First-principles data

SiH3Te (space group P-1) / r2SCAN+rVV10 / hole effective mass along b 0.032 m_0 / hole mass 20° off [10−1] 12 m_0 / hole mass 5° off [101] 27 m_0
NaMoO2(PO4) (space group P21/c) / r²SCAN / m*_h,a 5.0 m_0 / hole effective mass along b 17 m_0 / effective mass of holes along c* 35 m_0
Ba(NH3)2S2 (space group P-1) / r2SCAN+rVV10 / valence-band hole effective mass at an angle of 2° to a 0.81 m_0 / hole effective mass at 2° from the b axis 1.8 m_0 / m_h* (2° from c*) 20 m_0
RbYVCl6 (space group P-31c) / r2SCAN+U+rVV10 / m* of holes parallel to the (001) plane 50 m_0
Sr2HoPaBi4 (space group P2/m) / r2SCAN+rVV10 / hole effective mass along b 0.35 m_0 / hole mass 6° off [101] 0.40 m_0 / hole mass 4° off [10−1] 2.4 m_0
C14H24Cl2N4O10 (space group P-1) / r2SCAN+rVV10 / hole mass 18° off [101] 34 m_0 / hole effective mass at 13° from the b axis 38 m_0
RbCdGeP2 (space group P-1) / r2SCAN+rVV10 / m_h* (17° from c*) 0.47 m_0 / hole effective mass at 12° from the b axis 1.3 m_0 / hole effective mass at 2° from the normal to the bc plane 19 m_0
PbLu2F8 (space group C2/m) / r²SCAN / valence-band hole effective mass at an angle of 17° to a 4.1 m_0 / hole effective mass along b 8.2 m_0 / m_h* (17° from c*) 17 m_0